Computed values

According to DFT-r2SCAN, BeGe<sub>3</sub>HfSeZr (P4/nmm, no. 129) has a volume of the unit cell of 239.0 Å³ and a number of formula units Z of 2.
At the MS-PBEl level, GeSb<sub>4</sub>SiZn<sub>2</sub> (I-4, no. 82) shows a volume of the unit cell of 451.0 Å³ and a number of formula units Z of 2.
According to rVV10, NbSeSH (R3m) has a unit cell volume (hexagonal axes) of 196.3 Å³ and a number of formula units Z of 3.
At the r²SCAN+U level, AlBMnO<sub>5</sub> (P4/nmm, no. 129) shows a unit-cell volume of 165.4 Å³ and a number of atoms in the cell of 16.
At the DFT-PBEsol level, Mg<sub>6</sub>SeTe<sub>5</sub> (R3, no. 146) shows a volume of the unit cell (hexagonal axes) of 1153 Å³, a number of formula units Z of 3 and a volume per atom of 32.04 Å³.
At the DFT-HSE06 level, Ag<sub>8</sub>AlGa<sub>7</sub>O<sub>16</sub> (R-3m, no. 166) shows a cell volume (hexagonal axes, 96 atoms) of 1143 Å³ and a volume per atom of 11.91 Å³.
According to PET-OMat-S (machine-learned potential), O<sub>4</sub>SmV (I4<sub>1</sub>/a, no. 88) has a conventional cell volume (24 atoms) of 308.1 Å³.
At the DFT-r2SCAN level, Al (P6/mmm) shows a unit cell volume (3 atoms) of 49.42 Å³.
According to DFT-PBEsol, MnTe (I-4m2) has a unit cell volume of 115.8 Å³, a number of atoms in the cell of 4 and a volume per atom of 28.95 Å³.
At the DFT-HSE06 level, NaBrO3 (#198) shows a unit cell volume of 306.4 Å³ and a number of atoms in the cell of 20.
At the DFT-PBE level, Lu<sub>5</sub>Rh<sub>3</sub> (P6<sub>3</sub>/mcm, no. 193) shows a conventional cell volume (Z = 2) of 351.4 Å³ and a volume per atom of 21.96 Å³.
At the BLYP level, Au<sub>2</sub>CaGa<sub>3</sub> (P6/mmm, no. 191) shows a cell volume V of 129.9 Å³ and a number of formula units Z of 1.
According to DFT-HSE06, BaWO4 (P21/c) has a volume of the conventional unit cell of 731.5 Å³ and a number of formula units Z of 8.
According to DFT-PBE, K2NiF4 (I4/mmm) has a conventional cell volume of 217.9 Å³ and a number of formula units Z of 2.
At the DFT (LDA) level, CaCl<sub>4</sub>K<sub>2</sub> (I4/mmm, no. 139) shows a volume of the conventional unit cell of 409.9 Å³ and a number of atoms in the cell of 14.
At the DFT-r2SCAN level, LiZn2O3 (C2/c) shows a volume of the unit cell of 437.2 Å³ and a number of atoms in the cell of 48.